Within PBEsol, a (110) slab of antiperovskite La3InN [Pm-3m, No. 221] is found to have a specific surface energy of 1.1 J/m².
Within r²SCAN, a (110) slab of Sc5Te2 [Cmcm, No. 63] (terminated by Sc over Sc, Te, Sc and Sc) is found to have a specific surface energy of 0.9 J/m².
A (100) slab of spinel manganese ferrite [Fd-3m, No. 227] was studied in r2SCAN+U, where its specific surface energy equals 1.3 J/m².
Within r²SCAN, a (010) slab of K3GdBr6 [P21/c, No. 14] is found to have a specific surface energy of 0.2 J/m².
A (1-11) slab of FeAl7Si8O28 [P1, No. 1] was studied in r²SCAN, where its specific surface energy equals 1.1 J/m².
Within MACE-MPA-0 (machine-learned potential), a (100) slab of MnGa3 [P42/mnm, No. 136] (thickness t = 9.2 Å) is found to have a specific surface energy of 1.2 J/m².
A (10-10) slab of PdAu3Cu2In3 [P-62m, No. 189] (thickness t = 13.2 Å) was studied in r²SCAN, where its specific surface energy equals 1.0 J/m².
Within r²SCAN, the (11-20) surface of MgHf(SO4)3 [R3c] is found to have a specific surface energy of 0.8 J/m².
A (010) slab of InGaAl3As5 [Cm, No. 8] (thickness t = 6.1 Å) was studied in PBEsol, where its specific surface energy equals 0.8 J/m².
Within PBEsol, a (110) slab of Ti3Ru [Fm-3m, No. 225] (thickness t = 6.6 Å) is found to have a specific surface energy of 2.1 J/m².
Within r²SCAN, a (100) slab of KNOF2 [Pnma, No. 62] (terminated by 2 F over K) is found to have a specific surface energy of 0.3 J/m².
Within r²SCAN, a (21-30) slab of Nb5Ge3C [P63/mcm, No. 193] is found to have a specific surface energy of 2.2 J/m².
Within r2SCAN+rVV10, the (01-13) surface of Ca3La3Bi2Te4 [P-3m1] is found to have a specific surface energy of 0.7 J/m².
Within r²SCAN, a (011) slab of HfNb2Mo [Immm, No. 71] is found to have a specific surface energy of 2.4 J/m².
Within r²SCAN, a (001) slab of ZrTa3B4 [Pmm2, No. 25] is found to have a specific surface energy of 2.8 J/m².
The (100) surface of MgPt4Pd4 [I4/mmm] (8.3 Å film) was studied in MACE-MPA-0 (machine-learned potential), where its specific surface energy equals 1.8 J/m².
A (2-1-13) slab of Te3Se3 [R-3, No. 148] was studied in r2SCAN+rVV10, where its specific surface energy equals 0.2 J/m².
A (100) slab of fcc calcium (terminated by Ca over Ca) was studied in r²SCAN, where its specific surface energy equals 0.5 J/m².
Within r²SCAN, a (100) slab of Cd4ZnS5 [Imm2, No. 44] (thickness t = 8.1 Å) is found to have a specific surface energy of 0.4 J/m².
A (21-30) slab of strontium oxychloride (Sr4OCl6) [P63mc, No. 186] (terminated by Cl over Cl (out of SrOCl), Cl, half a layer of Sr, Sr, 2 Cl, half a layer of Sr, SrO (out of SrOCl) and Cl) was studied in r2SCAN+rVV10, where its specific surface energy equals 0.4 J/m².
Within r²SCAN, the (100) surface of MnAlSi [P4/nmm] is found to have a specific surface energy of 1.7 J/m².
A (001) slab of Fe5Ni7 [P4/mmm, No. 123] was studied in r²SCAN, where its specific surface energy equals 2.5 J/m².
A (110) slab of chalcopyrite BeSnP2 was studied in r²SCAN, where its specific surface energy equals 1.0 J/m².
A (11-24) slab of SrCu2Al [P63/mmc, No. 194] was studied in PBEsol, where its specific surface energy equals 1.1 J/m².
The (213) surface of VRe4B3 [I4/mcm] was studied in r²SCAN, where its specific surface energy equals 2.7 J/m².
A (100) slab of Zr3SiO8 [I-42m, No. 121] was studied in r²SCAN, where its specific surface energy equals 1.5 J/m².
Within r²SCAN, a (110) slab of Heusler Co2ZrSn is found to have a specific surface energy of 1.9 J/m².
A (101) slab of PZT 50/50 (Pb2ZrTiO6) [P4mm, No. 99] was studied in r²SCAN, where its specific surface energy equals 1.0 J/m².
The (100) surface of LaAgSb2 [P4/nmm] (ending in LaAgSb2 over LaAgSb2) was studied in r2SCAN+rVV10, where its specific surface energy equals 1.1 J/m².
Within r²SCAN, a (105) slab of BiZr2O2 [I4/mmm, No. 139] is found to have a specific surface energy of 0.9 J/m².
Within r2SCAN+rVV10, a (13-2) slab of Tl2Sn2S5 [C2/c, No. 15] is found to have a specific surface energy of 0.4 J/m².
Within r²SCAN, the (11-20) surface of PtGa [P63/mmc] is found to have a specific surface energy of 1.3 J/m².